Simulation summary

## Ti3Mo2Ga (space group Cmmm, #65)
r2SCAN results
hull distance: 44 meV per atom
E_coh: 4.97 eV per atom
density of states at the Fermi level: 0.91 per eV per atom
unenhanced Sommerfeld coefficient γ: 12.84 mJ/(mol K²)
theoretical density: 7.11 g/cm3

## Mg7Al (space group Fm-3m, #225)
r2SCAN results
hull distance: 36 meV per atom
E_coh: 1.92 eV per atom
density of states at the Fermi level: 0.39 per eV per atom
unenhanced Sommerfeld coefficient γ: 7.36 mJ/(mol K²)
theoretical density: 1.89 g/cm3

## Mn3Pd12Cu (space group P4/mmm)
r2SCAN results
hull distance: 9 meV per atom
E_coh: 4.21 eV per atom
density of states at the Fermi level: 0.88 per eV per atom
unenhanced Sommerfeld coefficient γ: 33.4 mJ/(mol K²)
theoretical density: 10.64 g/cm3

## Ag6Zn4Al (space group Cmcm, #63)
r2SCAN results
hull distance: 66 meV per atom
E_coh: 2.42 eV per atom
density of states at the Fermi level: 0.22 per eV per atom
unenhanced Sommerfeld coefficient γ: 5.6 mJ/(mol K²)
theoretical density: 8.78 g/cm3

## CoPd5Te (space group P4/mmm)
r2SCAN results
hull distance: 31 meV per atom
E_coh: 4.08 eV per atom
density of states at the Fermi level: 0.34 per eV per atom
unenhanced Sommerfeld coefficient γ: 5.53 mJ/(mol K²)
theoretical density: 10.28 g/cm3
heat of formation with spin-orbit effects included: -0.140 eV per atom

## Hf5Al3N (space group P6_3/mcm, #193)
r2SCAN results
hull distance: 50 meV per atom
E_coh: 6.01 eV per atom
density of states at the Fermi level: 0.56 per eV per atom
unenhanced Sommerfeld coefficient γ: 11.97 mJ/(mol K²)
theoretical density: 10.33 g/cm3
heat of formation with spin-orbit effects included: -0.746 eV per atom

## Mg4IrCu (space group I422)
r2SCAN results
hull distance: 0.0 meV per atom
E_coh: 3.26 eV per atom
density of states at the Fermi level: 0.18 per eV per atom
unenhanced Sommerfeld coefficient γ: 2.58 mJ/(mol K²)
theoretical density: 5.44 g/cm3
heat of formation with spin-orbit effects included: -0.277 eV per atom

## Ca2AgZn3Al4 (space group P-4m2, #115)
r2SCAN results
hull distance: 49 meV per atom
E_coh: 2.86 eV per atom
density of states at the Fermi level: 0.36 per eV per atom
unenhanced Sommerfeld coefficient γ: 8.5 mJ/(mol K²)
theoretical density: 4.18 g/cm3

## MgHfAs2 (space group R-3m)
r2SCAN results
hull distance: 0.0 meV per atom
E_coh: 4.39 eV per atom
density of states at the Fermi level: 0.15 per eV per atom
unenhanced Sommerfeld coefficient γ: 1.40 mJ/(mol K²)
theoretical density: 7.13 g/cm3
heat of formation with spin-orbit effects included: -0.932 eV per atom

## HfAl2Ge (space group I4/mmm, #139)
r2SCAN results
hull distance: 33 meV per atom
E_coh: 4.74 eV per atom
density of states at the Fermi level: 0.36 per eV per atom
unenhanced Sommerfeld coefficient γ: 3.36 mJ/(mol K²)
theoretical density: 7.50 g/cm3
heat of formation with spin-orbit effects included: -0.383 eV per atom

## HfNiPd6 (space group P4/mmm, #123)
r2SCAN results
hull distance: 49 meV per atom
E_coh: 4.89 eV per atom
density of states at the Fermi level: 0.59 per eV per atom
unenhanced Sommerfeld coefficient γ: 11.20 mJ/(mol K²)
theoretical density: 12.09 g/cm3
heat of formation with spin-orbit effects included: -0.440 eV per atom

## BaSrAuGe2Si (space group Fmmm, #69)
r2SCAN results
hull distance: 31 meV per atom
E_coh: 3.97 eV per atom
density of states at the Fermi level: 0.16 per eV per atom
unenhanced Sommerfeld coefficient γ: 2.22 mJ/(mol K²)
theoretical density: 6.35 g/cm3
heat of formation with spin-orbit effects included: -0.694 eV per atom

## Gd2GePo (space group R-3m, #166)
r²SCAN+rVV10 results
hull distance: 0.0 meV per atom
E_coh: 4.98 eV per atom
density of states at the Fermi level: 0.09 per eV per atom
unenhanced Sommerfeld coefficient γ: 0.88 mJ/(mol K²)
theoretical density: 8.47 g/cm3
heat of formation with spin-orbit effects included: -1.163 eV per atom

## Sr5Ge3F (space group I4/mcm, #140)
r2SCAN results
hull distance: 2 meV per atom
E_coh: 3.66 eV per atom
density of states at the Fermi level: 0.44 per eV per atom
unenhanced Sommerfeld coefficient γ: 9.36 mJ/(mol K²)
theoretical density: 4.32 g/cm3

## Mg3Hf2Ni2 (space group Cmmm)
r2SCAN results
hull distance: 29 meV per atom
E_coh: 4.14 eV per atom
density of states at the Fermi level: 0.41 per eV per atom
unenhanced Sommerfeld coefficient γ: 6.86 mJ/(mol K²)
theoretical density: 6.91 g/cm3
heat of formation with spin-orbit effects included: -0.260 eV per atom

## Fe2Ni3Rh3 (space group Pmmm, #47)
r2SCAN results
hull distance: 20 meV per atom
E_coh: 5.06 eV per atom
density of states at the Fermi level: 0.65 per eV per atom
unenhanced Sommerfeld coefficient γ: 12.16 mJ/(mol K²)
theoretical density: 10.03 g/cm3

## WFeNi2 (space group I-4m2)
r2SCAN results
hull distance: 188 meV per atom
E_coh: 5.39 eV per atom
density of states at the Fermi level: 0.88 per eV per atom
unenhanced Sommerfeld coefficient γ: 8.28 mJ/(mol K²)
theoretical density: 12.51 g/cm3
heat of formation with spin-orbit effects included: 0.102 eV per atom

## Ru2IrO6 (space group P321, #150)
r2SCAN results
hull distance: 93 meV per atom
E_coh: 5.11 eV per atom
density of states at the Fermi level: 0.36 per eV per atom
unenhanced Sommerfeld coefficient γ: 7.65 mJ/(mol K²)
theoretical density: 8.69 g/cm3
heat of formation with spin-orbit effects included: -1.040 eV per atom

## Na3NiOs2O9 (space group P-3m1)
r²SCAN+U results
hull distance: 48 meV per atom
density of states at the Fermi level: 0.18 per eV per atom
unenhanced Sommerfeld coefficient γ: 6.1 mJ/(mol K²)
theoretical density: 6.37 g/cm3
heat of formation with spin-orbit effects included: -1.453 eV per atom

## Rh2Ge (space group P6_3/mmc, #194)
r2SCAN results
hull distance: 105 meV per atom
E_coh: 5.28 eV per atom
density of states at the Fermi level: 0.68 per eV per atom
unenhanced Sommerfeld coefficient γ: 4.83 mJ/(mol K²)
theoretical density: 11.05 g/cm3
expt.: Rh2Ge (Pnma): density 11 g/cm³

## Ca2Rh2AsP (space group Pmc2_1, #26)
r2SCAN results
hull distance: 50 meV per atom
E_coh: 4.62 eV per atom
density of states at the Fermi level: 0.66 per eV per atom
unenhanced Sommerfeld coefficient γ: 9.36 mJ/(mol K²)
theoretical density: 5.41 g/cm3

## Ba8PdN2 (space group C2/m, #12)
r²SCAN+rVV10 results
hull distance: 51 meV per atom
E_coh: 3.31 eV per atom
density of states at the Fermi level: 0.47 per eV per atom
unenhanced Sommerfeld coefficient γ: 12.2 mJ/(mol K²)
theoretical density: 3.69 g/cm3

## FeZn2 (space group Cmcm, #63)
r2SCAN results
hull distance: 8 meV per atom
E_coh: 2.56 eV per atom
density of states at the Fermi level: 0.31 per eV per atom
unenhanced Sommerfeld coefficient γ: 2.16 mJ/(mol K²)
theoretical density: 7.91 g/cm3

## ScZr2Rh5 (space group Pbam, #55)
r2SCAN results
hull distance: 12 meV per atom
E_coh: 6.20 eV per atom
density of states at the Fermi level: 0.64 per eV per atom
unenhanced Sommerfeld coefficient γ: 12.08 mJ/(mol K²)
theoretical density: 9.57 g/cm3